{"compound": "In2YAlN4", "space_group": "No. 156", "method": "SevenNet-0 (machine-learned potential)", "volume of the unit cell (Z = 1) [Å³]": 123.2, "volume per atom [Å³]": 15.40}